DFT results

DFT (r2SCAN) gives MgZnGeO4 (space group P4122, #91) a C_V,m at 50 K of 11.2 J/(mol K), a C_V,m at 100 K of 43.4 J/(mol K), a C_V,m at 200 K of 98.7 J/(mol K), a C_V,m at 298 K of 128.8 J/(mol K), a C_V,m at 600 K of 160.3 J/(mol K) and a C_V,m at 1000 K of 169.4 J/(mol K).

r2SCAN+rVV10 predicts that AgAlCl5 (space group C2/c, #15) has a C_V,m at 50 K of 65.8 J/(mol K), a C_V,m at 100 K of 109.2 J/(mol K), a C_V,m at 200 K of 144.9 J/(mol K), a C_V,m at 298 K of 158.9 J/(mol K), a C_V,m at 600 K of 170.1 J/(mol K) and a C_V,m at 1000 K of 172.9 J/(mol K).

r2SCAN+U predicts that Cs2NaMnF6 (space group C2/m, #12) has a C_V,m at 50 K of 71 J/(mol K), a C_V,m at 100 K of 137 J/(mol K), a C_V,m at 200 K of 200 J/(mol K), a C_V,m at 298 K of 223 J/(mol K), a C_V,m at 600 K of 242 J/(mol K) and a C_V,m at 1000 K of 247 J/(mol K).

r2SCAN+rVV10 gives CsLa2CuSe4 (space group Cmcm) a C_V,m at 50 K of 94.4 J/(mol K), a C_V,m at 100 K of 157.6 J/(mol K), a C_V,m at 200 K of 187.2 J/(mol K), a C_V,m at 298 K of 193.6 J/(mol K), a C_V,m at 600 K of 198.4 J/(mol K) and a C_V,m at 1000 K of 199.2 J/(mol K).

DFT (r2SCAN) gives Ba(NH3)(BH4)2 (space group Pnma, #62) a C_V,m at 50 K of 36 J/(mol K), a C_V,m at 100 K of 82 J/(mol K), a C_V,m at 200 K of 134 J/(mol K), a C_V,m at 298 K of 164 J/(mol K), a C_V,m at 600 K of 231 J/(mol K) and a C_V,m at 1000 K of 286 J/(mol K).

DFT (r2SCAN) predicts that CoGe2 (space group Cmce) has a C_V,m at 50 K of 15.6 J/(mol K), a C_V,m at 100 K of 43.8 J/(mol K), a C_V,m at 200 K of 64.5 J/(mol K), a C_V,m at 298 K of 69.9 J/(mol K), a C_V,m at 600 K of 73.5 J/(mol K) and a C_V,m at 1000 K of 74.4 J/(mol K).

r2SCAN+rVV10 predicts that WMo3Te2Se6 (space group P3m1, #156) has a C_V,m at 50 K of 68 J/(mol K), a C_V,m at 100 K of 170 J/(mol K), a C_V,m at 200 K of 253 J/(mol K), a C_V,m at 298 K of 277 J/(mol K), a C_V,m at 600 K of 294 J/(mol K) and a C_V,m at 1000 K of 298 J/(mol K).

r2SCAN+rVV10 predicts that CdIn4P4Se (space group R3m, #160) has a C_V,m at 50 K of 81 J/(mol K), a C_V,m at 100 K of 144 J/(mol K), a C_V,m at 200 K of 207 J/(mol K), a C_V,m at 298 K of 228 J/(mol K), a C_V,m at 600 K of 244 J/(mol K) and a C_V,m at 1000 K of 247 J/(mol K).

r2SCAN+rVV10 predicts that Sr2SiSe2S2 (space group P21/m) has a C_V,m at 50 K of 60.9 J/(mol K), a C_V,m at 100 K of 107.8 J/(mol K), a C_V,m at 200 K of 144.9 J/(mol K), a C_V,m at 298 K of 158.9 J/(mol K), a C_V,m at 600 K of 170.1 J/(mol K) and a C_V,m at 1000 K of 172.9 J/(mol K).

DFT (r2SCAN) gives Mn5C2 (space group C2/c) a C_V,m at 50 K of 18.2 J/(mol K), a C_V,m at 100 K of 66.5 J/(mol K), a C_V,m at 200 K of 122.5 J/(mol K), a C_V,m at 298 K of 146.3 J/(mol K), a C_V,m at 600 K of 166.6 J/(mol K) and a C_V,m at 1000 K of 171.5 J/(mol K).

DFT (r2SCAN) predicts that Ca4SbAsO (space group I4mm, #107) has a C_V,m at 50 K of 49.0 J/(mol K), a C_V,m at 100 K of 105.7 J/(mol K), a C_V,m at 200 K of 148.4 J/(mol K), a C_V,m at 298 K of 161.0 J/(mol K), a C_V,m at 600 K of 170.8 J/(mol K) and a C_V,m at 1000 K of 173.6 J/(mol K).

DFT (r2SCAN) predicts that PbTa4O11 (space group R32, #155) has a C_V,m at 50 K of 61 J/(mol K), a C_V,m at 100 K of 134 J/(mol K), a C_V,m at 200 K of 243 J/(mol K), a C_V,m at 298 K of 302 J/(mol K), a C_V,m at 600 K of 368 J/(mol K) and a C_V,m at 1000 K of 387 J/(mol K).